Computed values

| Compound | Symmetry | Case | Functional | Remark | Defect formation energy [eV] |
|---|---|---|---|---|---|
| TaNiSi | Pnma, #62 | neutral silicon-on-nickel antisite defect, relative to the pure elements, supercell of 24 atoms | r2SCAN | - | 1.2 |
| In5AlAs2Sb4 | Pmm2, #25 | neutral indium-on-antimony antisite defect (site 4 of 4), relative to the pure elements, supercell of 24 atoms | HSE06 | doubtful: it includes the strain energy of another functional's geometry | 0.0 |
| beta-Li3PO4 | Pmn21 | neutral O vacancy, site 2a at 0 0.82 0.83, O-rich | r2SCAN | - | 5.4 |
| Sn2GeSi9 | Pmm2, #25 | neutral missing germanium atom, relative to the pure elements, supercell of 48 atoms | r2SCAN | doubtful: a label or description may not fit the structure that was computed | 1.8 |
| SnSiGe2 | Pmc21 | neutral Ge vacancy (site 4 of 4), 32-atom cell, from the pure elements | GAM | doubtful: it includes the strain energy of another functional's geometry | 0.9 |
| Zr3Al3C5 | P63/mmc, #194 | neutral missing carbon atom, carbon chemical potential at its upper limit | r2SCAN | - | 2.1 |
| Co21Ge2B6 | Fm-3m, #225 | neutral missing boron atom, boron chemical potential at its upper limit | r2SCAN | - | 1.7 |
| Ti3Nb2 | I4/mmm, #139 | neutral missing titanium atom (next to 5 Nb and 5 Ti), 25-atom supercell, Nb-rich conditions | HSE06 | doubtful: it includes the strain energy of another functional's geometry | 1.3 |
| Na4Ag2PSb | Amm2, #38 | neutral missing phosphorus atom, relative to the pure elements, supercell of 32 atoms | PBEsol+D3(BJ) | doubtful: it includes the strain energy of another functional's geometry | 2.2 |
| Sr8PtBi5 | I-4, #82 | neutral interstitial nitrogen, relative to the pure elements, supercell of 28 atoms | r2SCAN+D3(BJ) | doubtful: it includes the strain energy of another functional's geometry | 0.0 |
| Y5Sc3As8 | R-3m, #166 | neutral missing yttrium atom (site 1 of 3), relative to the pure elements, supercell of 32 atoms | PBEsol | - | 6.3 |
| Ga6AlN7 | Cm, #8 | neutral gallium-on-nitrogen antisite defect (site 2 of 7), relative to the pure elements, supercell of 28 atoms | r2SCAN | - | 7.1 |